Simulation summary

| Compound | Symmetry | Case | Method | Remark | Result |
|---|---|---|---|---|---|
| AlMg2AgTe4 | I-42m, tetragonal | vanadium-for-magnesium substitution, in the growth regime where the defect forms most readily | r²SCAN+rVV10 with HSE06 band edges | further charges may be stable | energy of formation for net charge +1 with the electron chemical potential at the VBM 0.09 eV; energy of formation for net charge 0 with the electron chemical potential at the VBM 1.09 eV; energy of formation for net charge -1 with the electron chemical potential at the VBM 3.60 eV; energy of formation for net charge -2 with the electron chemical potential at the VBM 6.91 eV |
| ordered Sr0.5Ca0.5F2 | R-3m, rhombohedral | Sr_Ca, in the growth regime where the defect forms most readily | r²SCAN with HSE06 band edges | - | energy of formation for net charge 0 with the electron chemical potential at the VBM 0.01 eV |
| I-Cu2WS4 | I-42m | W on S's site, in the growth that favours it most | r²SCAN+rVV10 with HSE06 band edges | further charges may be stable | energy of formation for net charge +2 with the electron chemical potential at the VBM 5.89 eV; energy of formation for net charge +1 with the electron chemical potential at the VBM 6.49 eV; energy of formation for net charge 0 with the electron chemical potential at the VBM 7.57 eV; energy of formation for net charge -1 with the electron chemical potential at the VBM 9.30 eV |
| paratellurite (tellurium dioxide) | - | Al_Te, in the growth regime where the defect forms most readily | r²SCAN with HSE06 band edges | further charges may be stable | energy of formation for net charge -1 with the electron chemical potential at the VBM 3.60 eV |
| HfLiRbS3 | #63 | antisite Rb on the Li sublattice, in the growth limit that most favours this defect | r²SCAN with HSE06 band edges | further charges may be stable | energy of formation for net charge +2 with the electron chemical potential at the VBM 1.50 eV; energy of formation for net charge 0 with the electron chemical potential at the VBM 3.54 eV |
| In2Cu2Te3S | C2, monoclinic | F_S, in the growth regime where the defect forms most readily | r²SCAN+rVV10 with HSE06 band edges | further charges may be stable | energy of formation for net charge +1 with the electron chemical potential at the VBM 1.09 eV; energy of formation for net charge -1 with the electron chemical potential at the VBM 2.11 eV; energy of formation for net charge -2 with the electron chemical potential at the VBM 3.65 eV |
| InSiP3 | Pnma, orthorhombic | N_P, 4c site at fractional coordinates (0.13, 0.25, 0.1), growth optimized for forming this defect | r²SCAN with HSE06 band edges | - | energy of formation for net charge 0 with the electron chemical potential at the VBM 1.90 eV |
| CaSr2O3 | P-3m1, trigonal | La_Sr, in the growth regime where the defect forms most readily | r²SCAN with HSE06 band edges | - | energy of formation for net charge +1 with the electron chemical potential at the VBM -3.96 eV; energy of formation for net charge 0 with the electron chemical potential at the VBM 0.88 eV |